Simulation summary

MgIn2SnSb4 [#121] was studied in r2SCAN+rVV10, where its total magnetic moment equals 0.00 μB per formula unit.
Within r2SCAN+rVV10, KTl3CuCl5 [#115] is found to have a total magnetic moment of 0.00 μB per formula unit.
L10 FeNi [#123] was studied in r2SCAN+rVV10, where its total magnetic moment equals 3.44 μB per formula unit.
Cu2FeF6 [#2] was studied in r2SCAN+U, where its total magnetic moment equals 0.00 μB per formula unit.
Within hybrid DFT (HSE06), CrNbN2 [#74] (remark: another spin order may be lower) is found to have a total magnetic moment of 2.38 μB per formula unit.
PuAuBi2 [#129] was studied in r2SCAN+rVV10, where its total magnetic moment equals 0.00 μB per formula unit.
Within optB86b-vdW, strontium imide (SrNH) [#62] is found to have a total magnetic moment of 0.00 μB per formula unit.
Al2MoO5 [#12] was studied in DFT (r2SCAN), where its total magnetic moment equals 0.00 μB per formula unit.
Mn2Mg5Ga [#55] was studied in hybrid DFT (HSE06) (remark: another spin order may be lower), where its total magnetic moment equals 8.3 μB per formula unit.
Within r2SCAN+rVV10, (H3O)2Sr(SO4)2 [#167] is found to have a total magnetic moment of 0.00 μB per formula unit.
LiH4Cl5 [I-4] was studied in DFT (r2SCAN), where its total magnetic moment equals 0.00 μB per formula unit.
Within hybrid DFT (HSE06), URhSn5 [#123] (remark: another spin order may be lower) is found to have a total magnetic moment of 2.52 μB per formula unit.